Simulation summary

Zr₇CeO₁₆ (P1, No. 1), temperature: 300
functional: Boltzmann equation in PET-OMat, on a structure that the potential relaxed and DFT didn't
mean lattice thermal conductivity at 300 K by the Boltzmann equation in a learned potential: 3.80 W/(m K)
lattice thermal conductivity in its best direction at 300 K by the Boltzmann equation in a learned potential: 4.09 W/(m K)
lattice thermal conductivity in its worst direction at 300 K by the Boltzmann equation in a learned potential: 3.55 W/(m K)
ratio of the best direction's lattice thermal conductivity to the worst's at 300 K by the Boltzmann equation in a learned potential: 1.15
mean lattice thermal conductivity with one isotope of each element at 300 K by the Boltzmann equation in a learned potential: 3.81 W/(m K)
mean width of the phonons, as a share of their frequency, at 300 K by the Boltzmann equation in a learned potential: 2.79 %